Simulation summary

r2SCAN+rVV10 predicts that Tl(0001)/ML antimonene has an unrelaxed W_sep of 0.498 J/m^2, a sheet-to-surface distance of 3.065 Å and a work function Φ of the contact of 3.606 eV.
r2SCAN gives orthorhombic WVHf(010) in Imma, No. 74 a surface formation energy of 2.76 J/m^2.
PBEsol predicts that monoclinic Ta2SrO6 in C2/m, No. 12 (+1% biaxial strain parallel to (100)) has a directionally averaged hole effective mass (harmonic mean) of 1.190 m₀, a ΔE vs. the undeformed cell of 1.555 meV per atom and an average in-plane stress (σ_xx + σ_yy)/2 (tensile > 0) of 1.922 GPa.
HSE06 gives tetragonal MgIn2 in I4/mcm, No. 140 a computed band gap E_g of 0.00 eV.
Boltzmann equation in PET-MAD, on a structure that the potential relaxed and DFT didn't predicts that cubic SrTe2 in Pa-3, No. 205 (temperature: 300) has a mean relative phonon linewidth at 300 K (BTE, machine-learning potential) of 10.07 %.
r2SCAN+rVV10 gives the 237Np Mössbauer spectrum of triclinic NpSe2BrCl in P-1, No. 2 a δ_IS (Np, rel. to NpAl2) of 11 mm/s.
r2SCAN gives monoclinic Ag2RuCa8 in Cm, No. 8 a distance between the nearest calcium and ruthenium atoms of 2.92 Å and a distance between the nearest calcium and silver atoms of 2.99 Å.
r2SCAN predicts that YZrIn2 in Cmmm has an In 5p orbital occupancy per atom of 2.2 and a mean energy of the filled indium 5p states measured from the Fermi level of -2.46 eV.
r2SCAN predicts that BaAl2SiS6 in P1 has a largest linear electro-optic coefficient of 3.70 pm/V, a largest product of the cubed refractive index and the Pockels coefficient of 36.0 pm/V and a largest n³r divided by the dielectric constant along the field of 3.48 pm/V.
r2SCAN gives orthorhombic ScY3 in Pmm2, No. 25 a magnetic moment at the Sc site of 0.61 μB.
r2SCAN predicts that RbHgGaF6 in P312 has an E above hull of 29 meV per atom, a cohesive energy per atom of 3.56 eV/atom, a mass density of 4.76 g/cc and a spin-orbit-corrected formation energy per atom of -2.518 eV/atom.
HSE06 gives rhombohedral ZnGaInO4 in R3m, No. 160 a cell parameter a of 3.315 Å, a c-axis length of 25.85 Å, a mass density of 6.356 g/cc, a mean nearest-neighbour (NN) spacing of 1.987 Å, a minimum first-shell distance around Zn of 1.984 Å and a longest Zn bond length in the first coordination shell of 2.000 Å. Measurements on ZnGaInO4 (R-3m) find a density of 6.1 g/cm³ (single crystal, epitaxial film, X-ray reflectivity).
r2SCAN+rVV10 gives rhombohedral Zn4CuNdSr3Na2Si5 in R3m, No. 160 a volume of 22.1 Å³ per atom.
r2SCAN gives Mg5Ga5Sn in P-6m2 a volume of 20.2 Å³ per atom.
r2SCAN+rVV10 shifted to the HSE06 gap predicts that monoclinic C14H6S4 in C2/c, No. 15 has a direct-transition absorption onset at α = 1 × 10⁴ cm⁻¹ of 2.89 eV, a computed absorption onset energy minus bandgap of 0.05 eV, a direct-transition absorption onset at α = 10 × 10⁴ cm⁻¹ of 2.92 eV, an absorption coefficient at 589 nm from direct transitions of 0.00 per μm and a theoretical maximum power conversion efficiency of a 0.5 μm thick solar cell from direct absorption of 5.8 %.
r2SCAN predicts that AgCd2GaS4 in Pmn21 (at 300 K) has a frequency ω at which the normalized cumulative κ_L reaches 50% of 25 1/cm and a frequency ω at which the normalized cumulative κ_L reaches 90% of 68 1/cm.